{"compound": "rhombohedral Li3Mg5SnAs3", "space_group": "R3m, No. 160", "method": "r2SCAN+SOC", "energy separation of the spin-split valence bands [meV]": 0.00, "conduction-electron spin splitting [meV]": 0.00}
{"compound": "monoclinic Cs2BaPb2S4", "space_group": "C2/m, No. 12", "method": "r2SCAN+SOC", "energy separation of the spin-split valence bands [meV]": 0.00, "α (VB spin splitting) [eV Å]": 0.00, "conduction-electron spin splitting [meV]": 0.00, "conduction-band spin-splitting coefficient α [eV Å]": 0.00}
{"compound": "CaZn2Ti2O7", "space_group": "Imm2", "method": "r2SCAN+SOC", "energy separation of the spin-split valence bands [meV]": 0.00, "conduction-electron spin splitting [meV]": 3}
{"compound": "trigonal W3MoSe6S2", "space_group": "P3m1, No. 156", "method": "r2SCAN+SOC", "energy separation of the spin-split valence bands [meV]": 0.00, "conduction-electron spin splitting [meV]": 18}
{"compound": "KY3F10", "space_group": "Fm-3m", "method": "r2SCAN+SOC", "energy separation of the spin-split valence bands [meV]": 0.00, "α (VB spin splitting) [eV Å]": 0.00, "conduction-electron spin splitting [meV]": 0.00, "conduction-band spin-splitting coefficient α [eV Å]": 0.00}
{"compound": "rhombohedral SrCaNF", "space_group": "R3m, No. 160", "method": "r2SCAN+SOC", "energy separation of the spin-split valence bands [meV]": 1, "conduction-electron spin splitting [meV]": 0.00}
{"compound": "orthorhombic Zr3WN6", "space_group": "Cmc21, No. 36", "method": "r2SCAN+SOC", "energy separation of the spin-split valence bands [meV]": 7, "conduction-electron spin splitting [meV]": 0.00}
{"compound": "rhombohedral K7Nb(SO4)6", "space_group": "R-3, No. 148", "method": "r2SCAN+SOC", "energy separation of the spin-split valence bands [meV]": 0.00, "α (VB spin splitting) [eV Å]": 0.00, "conduction-electron spin splitting [meV]": 0.00, "conduction-band spin-splitting coefficient α [eV Å]": 0.00}
{"compound": "RbIn(SeO3)2", "space_group": "Pnma", "method": "r2SCAN+SOC", "energy separation of the spin-split valence bands [meV]": 0.00, "α (VB spin splitting) [eV Å]": 0.00, "conduction-electron spin splitting [meV]": 0.00, "conduction-band spin-splitting coefficient α [eV Å]": 0.00}
{"compound": "monoclinic TlAuPSe2S", "space_group": "C2/m, No. 12", "method": "r2SCAN+SOC", "energy separation of the spin-split valence bands [meV]": 0.00, "α (VB spin splitting) [eV Å]": 0.00, "conduction-electron spin splitting [meV]": 0.00, "conduction-band spin-splitting coefficient α [eV Å]": 0.00}
{"compound": "orthorhombic LaV2O6(IO3)", "space_group": "Pbcm, No. 57", "method": "r2SCAN+SOC", "energy separation of the spin-split valence bands [meV]": 0.00, "α (VB spin splitting) [eV Å]": 0.00, "conduction-electron spin splitting [meV]": 0.00, "conduction-band spin-splitting coefficient α [eV Å]": 0.00}
{"compound": "Cs2LiLuBi2", "space_group": "Ibam", "method": "r2SCAN+SOC", "energy separation of the spin-split valence bands [meV]": 0.00, "α (VB spin splitting) [eV Å]": 0.00, "conduction-electron spin splitting [meV]": 0.00, "conduction-band spin-splitting coefficient α [eV Å]": 0.00}
{"compound": "monoclinic Cs2Rb3InBr6", "space_group": "C2/m, No. 12", "method": "r2SCAN+SOC", "energy separation of the spin-split valence bands [meV]": 0.00, "α (VB spin splitting) [eV Å]": 0.00, "conduction-electron spin splitting [meV]": 0.00, "conduction-band spin-splitting coefficient α [eV Å]": 0.00}
{"compound": "orthorhombic LiCaBi", "space_group": "Pnma, No. 62", "method": "r2SCAN+SOC", "energy separation of the spin-split valence bands [meV]": 0.00, "α (VB spin splitting) [eV Å]": 0.00, "conduction-electron spin splitting [meV]": 0.00, "conduction-band spin-splitting coefficient α [eV Å]": 0.00}
{"compound": "monoclinic AgBi2S3Cl", "space_group": "P21/m, No. 11", "method": "r2SCAN+SOC", "energy separation of the spin-split valence bands [meV]": 0.00, "α (VB spin splitting) [eV Å]": 0.00, "conduction-electron spin splitting [meV]": 0.00, "conduction-band spin-splitting coefficient α [eV Å]": 0.00}
{"compound": "monoclinic Sc2Si9B36C", "space_group": "Cm, No. 8", "method": "r2SCAN+SOC", "energy separation of the spin-split valence bands [meV]": 0.00, "conduction-electron spin splitting [meV]": 0.00}
{"compound": "trigonal Ba2SnTe3", "space_group": "P-3m1, No. 164", "method": "r2SCAN+SOC", "energy separation of the spin-split valence bands [meV]": 0.00, "α (VB spin splitting) [eV Å]": 0.00, "conduction-electron spin splitting [meV]": 0.00, "conduction-band spin-splitting coefficient α [eV Å]": 0.00}
{"compound": "tetragonal Sc2UO6", "space_group": "P42/mnm, No. 136", "method": "r2SCAN+SOC", "energy separation of the spin-split valence bands [meV]": 0.00, "α (VB spin splitting) [eV Å]": 0.00, "conduction-electron spin splitting [meV]": 0.00, "conduction-band spin-splitting coefficient α [eV Å]": 0.00}
{"compound": "Ag5ScF8", "space_group": "I-4", "method": "r2SCAN+SOC", "energy separation of the spin-split valence bands [meV]": 2, "conduction-electron spin splitting [meV]": 0.00}
{"compound": "orthorhombic ordered La2Se0.5S2.5", "space_group": "Immm, No. 71", "method": "r2SCAN+SOC", "energy separation of the spin-split valence bands [meV]": 0.00, "α (VB spin splitting) [eV Å]": 0.00, "conduction-electron spin splitting [meV]": 0.00, "conduction-band spin-splitting coefficient α [eV Å]": 0.00}
{"compound": "monoclinic K4CrO4(NO3)2", "space_group": "P21/c, No. 14", "method": "r2SCAN+SOC", "energy separation of the spin-split valence bands [meV]": 0.00, "α (VB spin splitting) [eV Å]": 0.00, "conduction-electron spin splitting [meV]": 0.00, "conduction-band spin-splitting coefficient α [eV Å]": 0.00}
{"compound": "GaSBr", "space_group": "Pca21", "method": "r2SCAN+SOC", "energy separation of the spin-split valence bands [meV]": 240, "conduction-electron spin splitting [meV]": 0.00, "conduction-band spin-splitting coefficient α [eV Å]": 0.06}
{"compound": "HgGa4As4Se", "space_group": "R3m", "method": "r2SCAN+SOC", "energy separation of the spin-split valence bands [meV]": 1, "α (VB spin splitting) [eV Å]": 0.06, "conduction-electron spin splitting [meV]": 1, "conduction-band spin-splitting coefficient α [eV Å]": 0.25}
{"compound": "trigonal TlBiMgBr6", "space_group": "P-31c, No. 163", "method": "r2SCAN+SOC", "energy separation of the spin-split valence bands [meV]": 0.00, "α (VB spin splitting) [eV Å]": 0.00, "conduction-electron spin splitting [meV]": 0.00, "conduction-band spin-splitting coefficient α [eV Å]": 0.00}